First-principles data

We ran r2SCAN+rVV10 on Li6PbI8 (space group No. 225) and found that its unit cell volume is 1786 Å³ and its number of formula units Z is 4. We ran PBE+U on CoNi3O6 (space group Pm) and found that its unit cell volume is 100.6 Å³ and its number of atoms in the cell is 10. We ran PBE+D3(BJ) on white tin (tin) and found that its unit cell volume (4 atoms) is 108.7 Å³ and its volume per atom is 27.17 Å³. We ran r2SCAN+rVV10 on CuScS2 (space group No. 156) and found that its unit cell volume (4 atoms) is 71.56 Å³ and its volume per atom is 17.89 Å³. We ran r2SCAN+U on MnBO3 (space group No. 148) and found that its unit cell volume (hexagonal axes, 30 atoms) is 275.1 Å³ and its volume per atom is 9.170 Å³. We ran r²SCAN on Pb3Se2Te (space group No. 71) and found that its unit cell volume is 375.4 Å³ and its number of atoms in the cell is 12. We ran optB86b-vdW on Na2C13(BH4) (space group P3) and found that its unit cell volume is 756.0 Å³ and its number of atoms in the cell is 80. We ran PET-OMat-S (machine-learned potential) on cobalt titanate (space group No. 148) and found that its unit cell volume (hexagonal axes) is 316.4 Å³ and its number of formula units Z is 6. We ran PET-OMat-S (machine-learned potential) on Ni6SbTe2 (space group No. 107) and found that its unit cell volume is 277.2 Å³ and its number of atoms in the cell is 18. When SrZn2O3 (space group Immm) is calculated with r²SCAN, the unit cell volume (12 atoms) is 148.0 Å³. When ZnMg (space group P4/mmm) is calculated with WC, the unit cell volume is 34.16 Å³ and the number of atoms in the cell is 2. When GeSn2N4 (space group No. 6) is calculated with GGA-PBE, the unit cell volume is 215.8 Å³ and the number of atoms in the cell is 14.